Calculated properties

Calculations on ZrIrAl (P-62m) with optPBE-vdW yield a calculated energy gap of 0.00 eV. Calculations on Sc3Zr2Sb3 (P63/mcm) with r²SCAN yield a calculated energy gap of 0.00 eV. With DFT-LDA, we obtain for cubic AuCu (Pm-3m, no. 221) a calculated energy gap of 0.00 eV. Calculations on W2NbS5Te (P3m1) with GFN1-xTB (tight binding) yield a calculated energy gap of 0.00 eV. With HSEsol, we obtain for hexagonal iron monotelluride (P63/mmc, no. 194) a calculated energy gap of 0.00 eV. Calculations on tetragonal Ca2RuAuN (P4/mmm, no. 123) with HSE yield a calculated energy gap of 0.00 eV. Calculations on orthorhombic ordered In0.75Ga0.25As0.5P0.5 (Pmm2, no. 25) with rVV10 yield a calculated energy gap of 0.00 eV. With r²SCAN, we obtain for tetragonal W2Ir3Zn (P4/mmm, no. 123) a calculated energy gap of 0.00 eV. With r²SCAN, we obtain for orthorhombic PbTm2S4 (Pnma, no. 62) (remark: 4f levels left out) a calculated energy gap of 2.68 eV. Calculations on tetragonal LaBiAl2O6 (P4/mmm, no. 123) with DD-RSH-CAM yield a calculated energy gap of 4.94 eV. Calculations on monoclinic Ti6NbAl5 (P2/m, no. 10) with LAK yield a calculated energy gap of 0.00 eV. Calculations on trigonal Sr2TeI2 (P-3m1, no. 164) with HSE yield a calculated energy gap of 3.51 eV. Calculations on Li8ZnCdN4 (P2/m) with r²SCAN yield a calculated energy gap of 1.03 eV. With HSE, we obtain for the (010) monoclinic InGaSe3 surface (Cc, no. 9) (11.9 Å film) a calculated energy gap of 2.10 eV. Calculations on monoclinic Y4Pt2In5 (P2/m, no. 10) with r²SCAN yield a calculated energy gap of 0.00 eV. With HSE, we obtain for ivsite (Na3(HSO4)(SO4)) a calculated energy gap of 7.18 eV.